Sc2MgCu2 (space group P4/mbm) | r²SCAN | average volume per atom 18.2 A^3/atom
MgVO3 (space group No. 2), element: O | r2SCAN+U | surface V_O formation energy 3.75 eV
K2VCl4F2 (space group C2/m) | r2SCAN+U | electron effective mass along a direction 18° from [001] 12 m_0 | me* at 18° from the (100) plane normal 21 m_0 | electron effective mass along b 46 m_0
BaZnCl4 (space group No. 60) | r2SCAN+rVV10 and r2SCAN | electron polaron coupling constant α 4.09 | electron polaron binding energy Ep 86 meV | polaronic electron mass 1.3 m_0 | Frohlich coupling strength for holes 8.14 | average LO phonon energy 20 meV
Ba6AgGa2 (space group No. 71) | r²SCAN | average volume per atom 43.7 A^3/atom
TaAs2(110) (space group No. 139), d_slab = 9.6 Å | MS1 (remark: doubtful: it includes the strain energy of another functional's geometry) | E_surf 0.73 J/m^2
R-3c Ga2O3(10-11) on I4/mmm BaO2(001) | r2SCAN+rVV10 with HSE06 band edges | ΔEv (film relative to the substrate) -1.68 eV | ΔEc (film relative to the substrate) -0.90 eV
Na4Np3TaN8 (space group No. 166) | r²SCAN | magnetic moment per atom 0.38 μB per atom
B8 AlAs, lithium-on-aluminum substitution, substitution level 1/18 | HSE06 (remark: doubtful) | near-Fermi-level density of states (DOS, window half-width ≈ 0.4 eV) 0.261 states/eV per atom
MnV4O12 (space group P1) | r2SCAN+U | single-crystal elastic constant C44 56.4 GPa | single-crystal elastic constant C55 61.7 GPa | single-crystal elastic constant C66 25.9 GPa | single-crystal elastic constant C14 6.1 GPa | single-crystal elastic constant C15 4.4 GPa | single-crystal elastic constant C16 3.8 GPa
ScHf5Zr3 (space group No. 193) | r²SCAN | real part of the dielectric function at 633 nm 4.0 | imaginary part of the relative permittivity at 633 nm 20
NaRhS2 (space group No. 164) | r2SCAN-L | calculated smallest direct gap 1.205 eV